compound; symmetry; system; method; remark; result; experimental value
orthorhombic TmAgSe2; P2_12_12_1; Mg(Tm), at the defect's most favorable μ limit; r2SCAN with HSE06 band edges; -; "E_form at the VBM (q = 0) 0.76 eV; E_form at the VBM (q = -1) 0.79 eV"; -
hexagonal TaAl2; P6/mmm; -; EAM (force field); doubtful: it relaxed to a cell whose proportions differ from the given one's by over 8%; lowest zone-centre optic mode frequency (negative when imaginary) 74.83 cm^-1; -
PtGe–AlGaN2 (10-10) interface; -; -; r2SCAN with HSE06 band edges; this method failed its lab check; "barrier height Φ_Bn 2.07 eV; barrier height Φ_Bp 2.11 eV"; -
tetragonal AgIn2SbTe2; I-4m2; -; r2SCAN + spin-orbit coupling; The undoped crystal's own electrons and holes change the coefficient by 10 μV/K or more up to 10¹⁹ per cm³ at 300 K, up to 10¹⁹ at 600 K and up to 10²⁰ at 900 K, and the second set's often at heavier doping and lower temperature too. Those values, of which some even have their sign reversed, hang on the gap, and on giving electrons and holes the same relaxation time. r2SCAN usually makes a gap too narrow. HSE06 gives these bands a gap of 0.28 eV; S_undoped(900 K) with DOS scattering -36 uV/K; -
non-crystalline Si0.73Ba0.21Y0.06O0.54N0.81; -; -; r2SCAN+rVV10; a learned potential made the glass; "ρ 3.760 g/cm³; Young modulus 110.520 GPa; average cation coordination number 4.843; mean bond distance 2.138 Å; ΔE_f -1.946 eV per atom"; -
monoclinic Sb2O5; C2/c; -; HSE06+D3; -; heat of formation -1.33 eV per atom; formation enthalpy -993.75 kJ/mol (298 K)
hexagonal Laves phase HfFe2; -; -; DFT (r2SCAN); metallic, and in good metals electrons carry most of the heat; "electronic contribution to the thermal conductivity (WF law, PBEsol, 300 K) 15 W m⁻¹ K⁻¹; bulk/shear modulus ratio 1.63; v_l 4.96 km s⁻¹; shear sound velocity 2.88 km s⁻¹; average sound velocity 3.20 km s⁻¹; Debye temperature T_D 390 K; amorphous limit of the lattice thermal conductivity 1.0 W m⁻¹ K⁻¹"; -
tetragonal Y2MnIr4Si3; P-4m2; 193Ir Mössbauer resonance; DFT (r2SCAN); -; ⟨δ⟩ relative to Ir metal 0.80 mm/s; -
monoclinic PtTa2S6; C2/m; two-dimensional structure, 2-layer stack; r2SCAN+D3(BJ); -; cleaving energy 0.47 J/m^2; -
orthorhombic La4Ni3Pt; Pmm2; -; DFT (r2SCAN); -; "400–700 nm absorption cross section per volume of a sphere in water in the small-particle limit 17 μm²/μm³; 700–1350 nm absorption cross section per volume of a sphere in water in the small-particle limit 5.8 μm²/μm³"; -
Ni15GaAl4; P4/mmm; -; DFT (r2SCAN); -; "partial DOS of Ni 3d states at E_F per eV and Ni atom 0.54; partial DOS of Ga 4s states at E_F per eV and Ga atom 0.10; partial DOS of Ga 4p states at E_F per eV and Ga atom 0.14; partial DOS of Al 3p states at E_F per eV and Al atom 0.12"; -
tetragonal Ti2Pd2InBi; I-42d; -; DFT (r2SCAN); -; "average Bader volume of Ti 12.2 Å3; average Bader volume of Pd 23.5 Å3; average Bader volume of In 22.4 Å3; average Bader volume of Bi 27.8 Å3"; -
rhombohedral LiMgB2H; R3m; -; DFT-PBEsol; -; heat of formation -0.15 eV per atom; -
tetragonal TaGa3; I4/mmm; -; r2SCAN + spin-orbit coupling; The undoped crystal's own electrons and holes change the coefficient by 10 μV/K or more up to 10²¹ per cm³ at 300 K, up to 10²¹ at 600 K and up to 10²¹ at 900 K, and the second set's often at heavier doping and lower temperature too. Those values, of which some even have their sign reversed, hang on the overlap, and on giving electrons and holes the same relaxation time. HSE06 gives these bands no gap; "S_undoped(300 K) with DOS scattering 0 uV/K; S_undoped(600 K) with DOS scattering -2 uV/K; S_undoped(900 K) with DOS scattering -1 uV/K"; -
tetragonal In3P2Sb; I-4m2; -; PET-OMAD-S (machine-learned potential); -; V/N 28.2 Å3/atom; -
triclinic C16H20CoN14; P-1; -; r2SCAN+rVV10; -; V/N 8.8 Å3/atom; -